Calculated properties

## orthorhombic NiIr2Zn3 (Cmmm, orthorhombic)
r2SCAN results
field gradient Vzz (Ni): 1.14 ×10²¹ V/m²
field gradient's asymmetry (Ni): 0.87
quadrupole coupling size (Ni): 4.48 MHz
highest NQR line (Ni): 2.51 MHz

## hexagonal NbZnGa (P6_3/mmc, hexagonal)
r2SCAN+D3(BJ) results
formation energy: -0.18 eV per atom

## monoclinic Ba2Mg3F10 (C2/m, monoclinic), antisite Ba on the Mg sublattice (Ba_{Mg}), atomic position 4i: 0.43, 0, 0.55
r2SCAN with HSE06 band edges results
unpaired electrons (charge +1): 1
unpaired electrons (charge 0): 0.00

## hexagonal W3MoS8 (P-6m2, hexagonal)
r2SCAN+rVV10 results
lattice thermal conductivity along a at 300 K by the Boltzmann equation in r2SCAN: 184.19 W/(m K)
lattice thermal conductivity along b at 300 K by the Boltzmann equation in r2SCAN: 184.19 W/(m K)
lattice thermal conductivity along c at 300 K by the Boltzmann equation in r2SCAN: 1.75 W/(m K)
free path beyond which half of the heat is carried at 300 K by the Boltzmann equation in r2SCAN: 370.3 nm
mean lattice thermal conductivity with one isotope of each element at 300 K by the Boltzmann equation in r2SCAN: 164.50 W/(m K)
share of the heat-carrying phonons' scattering that is by four-phonon collisions at 300 K by the Boltzmann equation in r2SCAN: 4.0 %

## orthorhombic MnB4O7 (Cmcm, orthorhombic)
r2SCAN+U results
remark: without LO-TO splitting
highest zone-center phonon: 1195 cm⁻¹

## rhombohedral MgCd2ZnO4 (R3m, rhombohedral)
HSE06 results
lattice constant a: 3.384 Å
lattice constant c: 33.92 Å
density: 5.605 g/cm³
mean distance to the nearest neighbour: 2.041 Å
shortest distance from O to its first shell of neighbours: 1.946 Å
longest distance from O to its first shell of neighbours: 2.195 Å

## trigonal Au2CrO2 (P-3m1, trigonal), (0001)-plane biaxial strain: +0.5%
AM05 results
remark: doubtful: the k-mesh, or the interpolation on it, may be too coarse
magnetic moment: 0.54 μB per atom

## monoclinic Ag2Mn2AlS6 (C2/m, monoclinic)
r2SCAN results
field gradient Vzz (Ag): -5.92 ×10²¹ V/m²
field gradient's asymmetry (Ag): 0.39
field gradient Vzz (Mn): 0.49 ×10²¹ V/m²
field gradient's asymmetry (Mn): 0.27
quadrupole coupling size (Mn): 3.87 MHz
highest NQR line (Mn): 1.15 MHz